Computed values

Q: What does r2SCAN+rVV10 give for tetragonal CaN<sub>4</sub> [I4<sub>1</sub>/amd, no. 141]?
A: The net spin moment is 0.00 μB per atom.

Task: estimate the r2SCAN+rVV10 result for rhombohedral Ni<sub>3</sub>Hf [R-3m, no. 166].
Answer: net spin moment 0.00 μB per atom

Task: estimate the LDA (VWN) result for Co [Fm-3m].
Answer: net spin moment 1.59 μB per atom
Experiment gives it a saturation moment per atom of 1.7 μB (close-packed cubic).

Task: estimate the SCAN result for cubic Ga<sub>3</sub>MnAc [Pm-3m, no. 221].
Answer: net spin moment 0.00 μB per atom

Task: estimate the r2SCAN+U result for rhombohedral Zn<sub>2</sub>CeRbCl<sub>8</sub> [R-3, no. 148].
Answer: net spin moment 0.08 μB per atom

Q: What does LDA give for NiAs-type titanium monosulfide?
A: The net spin moment is 0.00 μB per atom.

Q: What does r²SCAN give for monoclinic Ca<sub>2</sub>NaC<sub>6</sub>S<sub>2</sub> [P2<sub>1</sub>/m, no. 11]?
A: The net spin moment is 0.00 μB per atom.

Q: What does r²SCAN give for Ni3Zn [Cmmm]?
A: The net spin moment is 0.34 μB per atom.